Compound  Method  Film–substrate separation [Å]
NiAl(110) on Sr2TiO4(001) (K2NiF4 structure)  r2SCAN+rVV10  2.51
Mo(110)–polar orthorhombic hafnia-type ZrO2(100) interface  r2SCAN+rVV10  1.48